formula	symmetry	case	method	result
Ba2OF2	#72	-	DFT-HSE06	theoretical energy gap 4.3 eV
KAs4O6I	#191	free holes	r2SCAN + SOC	Seebeck coefficient at 900 K and a carrier concentration of 1e+18 cm⁻³ 724 μV/K; Seebeck coefficient at 900 K and a carrier concentration of 1e+19 cm⁻³ 526 μV/K; Seebeck coefficient at 900 K and a carrier concentration of 1e+20 cm⁻³ 328 μV/K; Seebeck coefficient at 900 K and a carrier concentration of 1e+21 cm⁻³ 132 μV/K